| compound | space group | functional | result |
|---|---|---|---|
| Ti2(PO4)2(SeO4) | Cc | r2SCAN meta-GGA | formation energy relative to the convex hull 0.0 meV per atom; cohesion energy 5.42 eV per atom; ρ_calc 3.03 g/cc |
| Fr2AmB2O7 | C2/c | r2SCAN meta-GGA | formation energy relative to the convex hull 0.0 meV per atom; ρ_calc 6.35 g/cc; E_form (SOC) -2.430 eV per atom |